DFT results

Cr2Pd2C (R-3m) by r2SCAN => density of electronic states at εF 0.72 per eV per atom
ZnBeTe2 (Pmn21) by r2SCAN+rVV10 => hull distance 13 meV/atom, cohesive energy (E_coh) 3.13 eV atom⁻¹, mass density 5.45 g/cm³, heat of formation with spin-orbit effects included -0.475 eV atom⁻¹
orthorhombic Mo5 Sb1 V6 (Immm) by r2SCAN (remark: metallic, and in good metals electrons carry most of the heat) => B/G 2.73, longitudinal speed of sound 6.22 km s⁻¹, vt 3.08 km s⁻¹, average elastic wave velocity vm 3.46 km s⁻¹, Debye temp. 421 K, minimum phonon thermal conductivity 1.1 W/(m K)
orthorhombic C1 Pb1 Si4 (Imm2) by PBEsol => mean density of states in a window of roughly ±0.2 eV centred on EF 0.284 states/eV per atom
L12 Pt3In (Pm-3m) by the RPA on formation and cohesion (on r2SCAN's orbitals) => RPA atomization energy per atom 5.25 eV atom⁻¹
triclinic K3 O3 Rh1 (P-1) by r2SCAN => V/N 19.8 Å³ per atom
Ca2MgCrN4 (Pmn21) by r2SCAN (remark: signs depend on the cell's orientation) => ionic contribution to the clamped EO tensor element r33 1.24 pm/V, ionic contribution to the clamped EO tensor element r23 -0.08 pm/V, ionic contribution to the clamped EO tensor element r51 -0.20 pm/V, ionic contribution to the clamped EO tensor element r42 0.34 pm/V, ionic contribution to the clamped EO tensor element r13 0.21 pm/V
HfZr2Ga2 (P4/mbm), Zn substituting for Ga, 1 in 12 by HSE12s => mean density of states in a window of roughly ±0.4 eV centred on EF 0.901 states/eV per atom
cubic O3 Pu2 (Ia-3) by r2SCAN => effective density of states at the valence band edge at room temperature 1.7e+21 per cm³, splitting between the top valence band and the next same-spin band 0.00 eV
Nb4Cr3Cu3 (Cm) by r2SCAN => maximum local magnetic moment 2.71 μB, magnetic polarization J 0.00 T, abs(P(EF)) 0.00 %
PtCu5Zn4 (C2/m) by r2SCAN => imaginary part of the interband dielectric function at 0.5 eV 129, imaginary part of the interband dielectric function at 0.75 eV 49, imaginary part of the interband dielectric function at 1 eV 27, imaginary part of the interband dielectric function at 1.25 eV 16, imaginary part of the interband dielectric function at 1.5 eV 9.6, imaginary part of the interband dielectric function at 2 eV 7.5
trigonal As2 Mn2 Zn1 (P-3m1) by PBE => computed band gap 0.00 eV
triclinic Ga1 Sr3 Zn3 (P-1), Hg-for-Zn substitution (next to 2 Zn), 1-in-12 replacement by HSE06 (remark: doubtful: it includes the strain energy of another functional's geometry) => energy of substitution -0.69 eV
monoclinic Cu2 S1 Se2 Zr1 (C2/m), mobile electrons by r2SCAN + SOC (remark: The undoped crystal's own electrons and holes change the coefficient by 10 μV/K or more up to 10¹⁸ per cm³ at 600 K and up to 10¹⁹ at 900 K, and the second set's often at heavier doping and lower temperature too. Those values hang on the gap, and on giving electrons and holes the same relaxation time. r2SCAN usually makes a gap too narrow) => highest power factor normalised by the relaxation time at room temperature 7.6 ×10¹⁰ W/(m K² s), highest power factor normalised by the relaxation time at 600 K 17 ×10¹⁰ W/(m K² s), highest power factor normalised by the relaxation time at 900 K 22 ×10¹⁰ W/(m K² s)
trigonal Hf1 Se1 Te1 (P3m1), P = 1.5 GPa by HSE06+D3(BJ) => computed band gap 0.00 eV
tetragonal Al2 Fe1 Rh3(101) surface (P4/mmm), t_film = 5.6 Å by HSE06 => computed band gap 0.00 eV
tetragonal B1 Cu1 S2 (I-42d), As-for-Cu substitution, 1-in-10 replacement by r2SCAN (remark: doubtful: the result may have an error that comes from the set-up or the analysis) => average distance from the dopant site to its 4 nearest neighbors 2.436 angstrom
orthorhombic Ag1 Ga3 Zn1 (Cmcm) by r2SCAN => partial DOS of Ag 4d states at EF per eV and Ag atom 0.056, partial DOS of Zn 3d states at EF per eV and Zn atom 0.011, partial DOS of Ga 4s states at EF per eV and Ga atom 0.10, partial DOS of Ga 4p states at EF per eV and Ga atom 0.23
orthorhombic O16 Sn7 Ti1 (Immm), H interstitial defect by r2SCAN with HSE06 band edges (remark: further charges may be stable) => free-to-bound emission linewidth at room temperature (hole capture in charge state 0) 0.60 eV
rhombohedral B1 Ba2 Pd6 Zn1 (R-3m) by r2SCAN => ⟨V_Bader⟩(Ba) 24.4 Å^3, ⟨V_Bader⟩(Pd) 20.5 Å^3, ⟨V_Bader⟩(Zn) 15.8 Å^3, ⟨V_Bader⟩(B) 6.9 Å^3
monoclinic Al1 Ba2 Li1 S4(001) surface (P21/m), t_film = 15.6 Å by optB88-vdW => E_vac − E_VBM 4.39 eV
ZnGeAs2(100) (I-42d)/Si3Ge(110) (P-4m2) [diamond structure (100)] stack, fit 2 by HSE06 (remark: not checked against measurements) => VBO (ZnGeAs2 relative to Si3Ge) 0.30 eV, CBO (ZnGeAs2 relative to Si3Ge) 0.50 eV
cubic In2O3, interstitial O adjacent to interstitial O by r2SCAN => complex binding energy ((O_i–O_i)^2+ formed from O_i^1+ + O_i^1+, > 0 is attractive) 0.08 eV, complex binding energy ((O_i–O_i)^1+ formed from O_i^0 + O_i^1+, > 0 is attractive) 0.43 eV, complex binding energy ((O_i–O_i)^0 formed from O_i^0 + O_i^0, > 0 is attractive) 0.17 eV, complex binding energy ((O_i–O_i)^2- formed from O_i^2- + O_i^0, > 0 is attractive) 0.33 eV
P42/mnm TiO2(100) on Pm-3m BaSnO3(100) by r2SCAN+rVV10 with HSE06 band edges => VBO (TiO2 relative to BaSnO3) 0.204 eV, CBO (TiO2 relative to BaSnO3) 0.994 eV